Calculated properties

PET-MAD-S 1.6 (machine-learned potential) gives hcp rhenium in P63/mmc, hexagonal (biaxially strained by -1.2% in the (0001) plane) a lowest zone-centre optic mode frequency (negative when imaginary) of 116.4 1/cm.